optB86b-vdW predicts that RhV8 [I4/mmm] (ε_[001] = +2.4%, uniaxial) has a density of states N(E) averaged over approximately EF ± 0.2 eV of 1.108 states/eV per atom.
r2SCAN meta-GGA predicts that Sr8Pd2In [C2/m] has a worst-axis ρ0λ of 40.1 ×10⁻¹⁶ Ω m².
r2SCAN meta-GGA gives Sc2NiGe [P21/m] a CIELAB lightness L* of 77, a color coordinate a* of -1, a CIELAB yellow-blue coordinate b* of 4 and a CIELAB chroma C* of 5.
PBEsol+DMFT at 600 K with U = 8.5 eV and a fixed double counting, paramagnetic predicts that Ni2Pd4Te [P4/mmm] (u: 8.5, double counting: fixed, bands: pbesol, kelvin: 600) has a paramagnetic DMFT band gap of 0.0 eV, a largest screened local moment along one axis from paramagnetic DMFT of 0.78 μ_B and a largest equal-time local moment along one axis in DMFT of 1.04 μ_B.
r2SCAN meta-GGA predicts that AgAl6Ga3 [Cmc21] has an optical reflectivity R at 450 nm of 85 %, an optical reflectivity R at 550 nm of 85 %, an optical reflectivity R at 633 nm of 85 % and an optical reflectivity R at 650 nm of 85 %.
r2SCAN+rVV10 predicts that Cl5Pb2Tl [P21/c] has a hull distance of 0.0 meV atom⁻¹, a cohesive energy per atom of 3.31 eV atom⁻¹, a density of 6.09 g cm⁻³ and a formation enthalpy with spin-orbit coupling of -1.313 eV atom⁻¹.
SevenNet-0 (machine-learned potential) predicts that TaSbRh6 [P4/mmm] (1 + 1 superlattice) has a K0 of 245 GPa.
r2SCAN meta-GGA gives Zn on In's site next to a vacancy of In in bixbyite In2O3 [Ia-3] (remark: Zn_In–v_In(-4) may not be converged) a metastable (3-/4-) transition level above the valence band of 1.88 eV.
r2SCAN+rVV10 gives As2SeSn4 [R-3m] a volume per atom of 26 Å3/atom.
r2SCAN meta-GGA gives GaIrMgPd [Pmmm] a partial DOS of Ir 5d states at EF per eV and Ir atom of 0.38, a partial DOS of Pd 4d states at EF per eV and Pd atom of 0.21, a partial DOS of Ga 4s states at EF per eV and Ga atom of 0.021 and a partial DOS of Ga 4p states at EF per eV and Ga atom of 0.26.
r2SCAN meta-GGA gives a neutral N vacancy in Y5TiN6 [C2/m] (site 8j at 0.24 0.34 0.74, N-rich) a defect formation enthalpy ΔHf of 3.8 eV.
r2SCAN meta-GGA gives Ag3Ca4Cu [Pmm2] a volume per atom of 26 Å3/atom.
HSE06 hybrid DFT gives CuO12P3Th2 [C2/c] a theoretical energy gap of 4.9 eV.
r2SCAN meta-GGA predicts that EuO8P2Rb3 [P-3m1] has an avg. Bader charge (Rb) of 0.88 e, an avg. Bader charge (Eu) of 2.18 e, an avg. Bader charge (P) of 3.86 e and an avg. Bader charge (O) of -1.57 e.
HSE06 hybrid DFT gives the (001) surface of Er(SeO3)Cl [Pnma] (ending in OCl over Se, from the bulk band edges) (remark: 4f levels left out) a CBM depth below vacuum of 2.5 eV.
r2SCAN meta-GGA predicts that O2Zr [Pnma] has a high-frequency edge of the phonon DOS of 721 cm^-1, a maximum ωLO(Γ) of 721 cm^-1, an average phonon wavenumber of 383 cm^-1, a Debye temperature from the mean phonon frequency of 734 K, a width of the largest phonon bandgap of 26 cm^-1 and an E_ZPE of 71.2 meV atom⁻¹. When O2Zr (fluorite, Fm-3m) is measured, the zone-centre LO phonon is 680 cm⁻¹.
r2SCAN meta-GGA predicts that CoCu2O2S2Sr2 [I4/mmm] has an E_form of -1.6 eV atom⁻¹.
HSE06@PBE gives a 2D slab of SSeW a theoretical direct gap Eg,dir of 2.177 eV.
r2SCAN meta-GGA gives Al9Ir3Sc2 [Cmcm] a free-carrier plasma energy without interband screening of 3.39 eV, a lowest principal unscreened plasma frequency of 2.45 eV, a lowest volume plasmon energy Ep of 18.22 eV, a fraction of incident sunlight absorbed by an opaque specimen of 51 %, a visible light transmittance of a 10 nm film of 22 % and a hyperbolic bandwidth of 0.00 eV.
r2SCAN meta-GGA predicts that AuIn2Pd2 [P4/mbm] has a partial DOS of Pd 4d states at EF per eV and Pd atom of 0.18, a partial DOS of Au 5d states at EF per eV and Au atom of 0.10, a partial DOS of In 5s states at EF per eV and In atom of 0.075 and a partial DOS of In 5p states at EF per eV and In atom of 0.42.
HSE06 hybrid DFT predicts that Ag3GaSr [I4mm] has a density of states N(E) averaged over approximately EF ± 0.2 eV of 0.397 states/eV per atom.
r2SCAN with spin–orbit coupling predicts that conduction-band electrons in C2O6SrZn [R-3] has a thermopower S with 1e+18 carriers/cm³ at 300 K of -496 uV/K, a thermopower S with 1e+19 carriers/cm³ at 300 K of -300 uV/K, a thermopower S with 1e+20 carriers/cm³ at 300 K of -125 uV/K and a thermopower S with 1e+21 carriers/cm³ at 300 K of -33 uV/K.
r2SCAN meta-GGA gives KCmS4 [P4/nbm] a per-atom electron population of the occupied K(3p) states of 6.0, a barycentre of the filled part of the K 3p band referenced to the valence band edge Ev of -13.93 eV, a Cm 6d PDOS per atom integrated over occupied states of 1.9, a Cm 5f PDOS per atom integrated over occupied states of 7.1, an occupied Cm 5f band center relative to the VBM of -2.96 eV and a per-atom electron population of the occupied S(3p) states of 4.5.
r2SCANh predicts that BaMgF4 [Cmc21] has a high-frequency dielectric constant of 2.18.